DFT results

orthorhombic Mg2ZnAl (Amm2) by LDA => volume of the conventional unit cell 142.8 Å³, number of formula units Z 2
trigonal V4WCN4 (P3m1) by LDA => cell volume V 87.20 Å³, number of formula units Z 1
orthorhombic LaGd2Mg3Ir3 (Amm2) by r²SCAN => cell volume 383.2 Å³, number of formula units Z 2
rhombohedral Pb7S4Se3 (R3m) by AM05 => cell volume V (hexagonal axes, Z = 3) 1132 Å³
orthorhombic ThOs2P2 (Pnma) by r²SCAN => unit-cell volume 331.8 Å³, number of formula units Z 4
YRu2Zn3 (P6/mmm) by PET-OMAD-S (machine-learned potential) => conventional cell volume (6 atoms) 96.23 Å³, volume per atom 16.04 Å³
KLaZr2O6 (Cm) by r²SCAN => conventional cell volume 278.8 Å³, number of atoms in the cell 20, volume per atom 13.94 Å³
PbS (P-1) by r2SCAN+rVV10 => volume of the unit cell (Z = 40) 2126 Å³
orthorhombic PbAlO(BO3) (Pnma) by revTPSS => cell volume (Z = 4) 324.5 Å³, volume per atom 11.59 Å³
cubic sodium hexafluorochromate(III) (Fm-3m) by r2SCAN+U => unit cell volume (Z = 4) 524.4 Å³
monoclinic V4Cr4Mo (Cm) by SevenNet-l3i5 (machine-learned potential) => unit-cell volume (18 atoms) 229.3 Å³, volume per atom 12.74 Å³
monoclinic Ca2HfZrP4 (P2/m) by BEEF-vdW => volume of the unit cell 169.7 Å³, number of formula units Z 1